orthorhombic Al4CoLa (Pmma); DFT (r2SCAN); transition temperature T_c calculated with μ* set to 0.10: 0.00 K; transition temperature T_c calculated with μ* set to 0.16: 0.00 K
orthorhombic Rh5RuHf6 (Cmmm); DFT (r2SCAN); PDOS(E_F) of hafnium 5d orbitals per eV per atom of Hf: 0.71; PDOS(E_F) of ruthenium 4d orbitals per eV per atom of Ru: 0.51; PDOS(E_F) of rhodium 4d orbitals per eV per atom of Rh: 0.73
monoclinic Pt3Pd2Sb2 (C2/m); DFT (r2SCAN); magnitude of e²qQ/h at the Sb site: 37.9 MHz; highest-frequency Sb NQR line: 10.9 MHz
MgSe (R3m), +1.6% uniaxial strain along [1-100], other dimensions held; HSE12; computed smallest valence-to-conduction band gap at the same k-point: 3.853 eV [measured: unstrained MgSe (zinc blende, F-43m): band gap 4.05 eV (300 K)]